Computed values

## C16H15ClN2OS [P-1]
r2SCAN+rVV10 results
occupation n_2p per C atom: 2.8
barycentre of the filled part of the C 2p band referenced to the valence band edge Ev: -4.86 eV
occupation n_1s per H atom: 0.7
barycentre of the filled part of the H 1s band referenced to the valence band edge Ev: -5.60 eV
occupation n_2p per O atom: 4.6
barycentre of the filled part of the O 2p band referenced to the valence band edge Ev: -4.00 eV

## Hf3O3N2 [Cm]
r2SCAN meta-GGA results
occupation n_5d per Hf atom: 1.8
barycentre of the filled part of the Hf 5d band referenced to the valence band edge Ev: -3.46 eV
occupation n_2p per O atom: 4.9
barycentre of the filled part of the O 2p band referenced to the valence band edge Ev: -3.73 eV
occupation n_2p per N atom: 4.2
barycentre of the filled part of the N 2p band referenced to the valence band edge Ev: -1.67 eV

## Ag2Au3Ga2 intermetallic [C2/m]
r2SCAN meta-GGA results
occupation n_4d per Ag atom: 9.8
centre of gravity of the occupied Ag 4d states with respect to the Fermi energy: -4.91 eV
occupation n_5d per Au atom: 9.7
centre of gravity of the occupied Au 5d states with respect to the Fermi energy: -5.00 eV
occupation n_4s per Ga atom: 1.4
centre of gravity of the occupied Ga 4s states with respect to the Fermi energy: -6.73 eV

## titanium iron boride TiFe2B4 [Immm]
r2SCAN meta-GGA results
occupation n_3d per Ti atom: 2.9
centre of gravity of the occupied Ti 3d states with respect to the Fermi energy: -3.48 eV
occupation n_3d per Fe atom: 6.7
centre of gravity of the occupied Fe 3d states with respect to the Fermi energy: -3.32 eV
occupation n_2p per B atom: 2.7
centre of gravity of the occupied B 2p states with respect to the Fermi energy: -5.43 eV

## calcium lead molybdenum oxide CaPbMo2O8 [P-3m1]
r2SCAN meta-GGA results
occupation n_6s per Pb atom: 1.9
barycentre of the filled part of the Pb 6s band referenced to the valence band edge Ev: -5.27 eV
occupation n_6p per Pb atom: 0.7
barycentre of the filled part of the Pb 6p band referenced to the valence band edge Ev: -3.15 eV
occupation n_4d per Mo atom: 3.4
barycentre of the filled part of the Mo 4d band referenced to the valence band edge Ev: -3.70 eV

## Ti2Zn2Sn [Cmmm]
r2SCAN meta-GGA results
occupation n_3d per Ti atom: 3.2
centre of gravity of the occupied Ti 3d states with respect to the Fermi energy: -1.50 eV
occupation n_3d per Zn atom: 9.9
centre of gravity of the occupied Zn 3d states with respect to the Fermi energy: -7.60 eV
occupation n_5s per Sn atom: 1.4
centre of gravity of the occupied Sn 5s states with respect to the Fermi energy: -8.44 eV

## erbium cobalt boride ErCo3B2 [P6/mmm]
r2SCAN meta-GGA results
occupation n_5d per Er atom: 2.3
centre of gravity of the occupied Er 5d states with respect to the Fermi energy: -2.90 eV
occupation n_3d per Co atom: 7.8
centre of gravity of the occupied Co 3d states with respect to the Fermi energy: -2.12 eV
occupation n_2p per B atom: 2.6
centre of gravity of the occupied B 2p states with respect to the Fermi energy: -3.96 eV

## strontium palladium tin silicide SrPdSn2Si [I4mm]
r2SCAN meta-GGA results
occupation n_3p per Si atom: 3.0
centre of gravity of the occupied Si 3p states with respect to the Fermi energy: -3.09 eV

## C12H10N10Zn [P-1]
r2SCAN+rVV10 results
occupation n_1s per H atom: 0.7
barycentre of the filled part of the H 1s band referenced to the valence band edge Ev: -6.77 eV

## La4NiSn3 intermetallic [Pmm2]
r2SCAN meta-GGA results
occupation n_5s per Sn atom: 1.3
centre of gravity of the occupied Sn 5s states with respect to the Fermi energy: -7.28 eV
occupation n_5p per Sn atom: 2.8
centre of gravity of the occupied Sn 5p states with respect to the Fermi energy: -2.04 eV

## lanthanum palladium germanide La2PdGe [P21/m]
r2SCAN meta-GGA results
occupation n_5d per La atom: 2.0
centre of gravity of the occupied La 5d states with respect to the Fermi energy: -2.00 eV
occupation n_4f per La atom: 0.2
centre of gravity of the occupied La 4f states with respect to the Fermi energy: -1.58 eV
occupation n_4d per Pd atom: 9.2
centre of gravity of the occupied Pd 4d states with respect to the Fermi energy: -3.29 eV

## scandium iridium silicide ScIrSi [P-62m]
r2SCAN meta-GGA results
occupation n_3d per Sc atom: 1.9
centre of gravity of the occupied Sc 3d states with respect to the Fermi energy: -2.50 eV
occupation n_5d per Ir atom: 8.1
centre of gravity of the occupied Ir 5d states with respect to the Fermi energy: -3.33 eV
occupation n_3p per Si atom: 3.1
centre of gravity of the occupied Si 3p states with respect to the Fermi energy: -3.67 eV

## lanthanum palladium silicide La2Pd6Si [Immm]
r2SCAN meta-GGA results
occupation n_5d per La atom: 1.9
centre of gravity of the occupied La 5d states with respect to the Fermi energy: -3.44 eV
occupation n_4f per La atom: 0.2
centre of gravity of the occupied La 4f states with respect to the Fermi energy: -2.91 eV
occupation n_4d per Pd atom: 9.3
centre of gravity of the occupied Pd 4d states with respect to the Fermi energy: -3.50 eV

## RbK(OH)Br [P21/m]
r2SCAN+rVV10 results
occupation n_4p per Rb atom: 6.0
barycentre of the filled part of the Rb 4p band referenced to the valence band edge Ev: -9.34 eV
occupation n_3p per K atom: 6.0
barycentre of the filled part of the K 3p band referenced to the valence band edge Ev: -11.62 eV
occupation n_2p per O atom: 5.3
barycentre of the filled part of the O 2p band referenced to the valence band edge Ev: -0.97 eV

## Y3As2P [P-3m1]
r2SCAN meta-GGA results
occupation n_4d per Y atom: 1.9
occupation n_4s per As atom: 1.5
centre of gravity of the occupied As 4s states with respect to the Fermi energy: -10.30 eV
occupation n_4p per As atom: 4.0
centre of gravity of the occupied As 4p states with respect to the Fermi energy: -2.19 eV
occupation n_3p per P atom: 4.0

## Zr3NiRh2Zn3 intermetallic [P-62m]
r2SCAN meta-GGA results
occupation n_4d per Zr atom: 3.2
centre of gravity of the occupied Zr 4d states with respect to the Fermi energy: -2.43 eV
occupation n_3d per Ni atom: 9.0
centre of gravity of the occupied Ni 3d states with respect to the Fermi energy: -1.84 eV
occupation n_4d per Rh atom: 8.4
centre of gravity of the occupied Rh 4d states with respect to the Fermi energy: -3.08 eV

## radium ytterbium silver selenide RaYbAgSe3 [Cmcm]
r2SCAN+rVV10 results
occupation n_4d per Ag atom: 9.8
centre of gravity of the occupied Ag 4d states with respect to the Fermi energy: -3.87 eV
occupation n_5d per Yb atom: 2.0
occupation n_4f per Yb atom: 13.4
centre of gravity of the occupied Yb 4f states with respect to the Fermi energy: -1.34 eV
occupation n_4p per Se atom: 4.9

## YMgZr2Ir4 intermetallic [R-3m]
r2SCAN meta-GGA results
occupation n_4d per Y atom: 2.3
centre of gravity of the occupied Y 4d states with respect to the Fermi energy: -3.53 eV
occupation n_4d per Zr atom: 3.0
centre of gravity of the occupied Zr 4d states with respect to the Fermi energy: -3.47 eV
occupation n_5d per Ir atom: 8.1
centre of gravity of the occupied Ir 5d states with respect to the Fermi energy: -3.21 eV

## Mn2TeSe3 [P-3m1]
r2SCAN+rVV10 results
occupation n_4p per Se atom: 4.5
centre of gravity of the occupied Se 4p states with respect to the Fermi energy: -3.25 eV

## CoIr3 intermetallic [R-3m]
r2SCAN meta-GGA results
occupation n_3d per Co atom: 7.7
centre of gravity of the occupied Co 3d states with respect to the Fermi energy: -2.65 eV
occupation n_5d per Ir atom: 7.9
centre of gravity of the occupied Ir 5d states with respect to the Fermi energy: -3.90 eV

## Rb2MnBrCl5 [I4mm]
r2SCAN+U+rVV10 results
occupation n_4p per Rb atom: 6.0
barycentre of the filled part of the Rb 4p band referenced to the valence band edge Ev: -8.76 eV
occupation n_3d per Mn atom: 5.1
barycentre of the filled part of the Mn 3d band referenced to the valence band edge Ev: -4.03 eV
occupation n_4p per Br atom: 5.4
barycentre of the filled part of the Br 4p band referenced to the valence band edge Ev: -1.33 eV

## La5Pd2Bi intermetallic [I4/mcm]
r2SCAN meta-GGA results
occupation n_6s per Bi atom: 1.6
centre of gravity of the occupied Bi 6s states with respect to the Fermi energy: -11.06 eV
occupation n_6p per Bi atom: 3.6
centre of gravity of the occupied Bi 6p states with respect to the Fermi energy: -2.67 eV

## Ba3Ag3Au intermetallic [C2/m]
r2SCAN meta-GGA results
occupation n_5p per Ba atom: 6.0
centre of gravity of the occupied Ba 5p states with respect to the Fermi energy: -14.36 eV
occupation n_4d per Ag atom: 9.9
centre of gravity of the occupied Ag 4d states with respect to the Fermi energy: -4.93 eV
occupation n_5d per Au atom: 9.8
centre of gravity of the occupied Au 5d states with respect to the Fermi energy: -4.50 eV

## calcium zirconium sulfide CaZr4S8 [R-3m]
r2SCAN meta-GGA results
occupation n_4d per Zr atom: 2.7
occupation n_3p per S atom: 4.7
centre of gravity of the occupied S 3p states with respect to the Fermi energy: -3.99 eV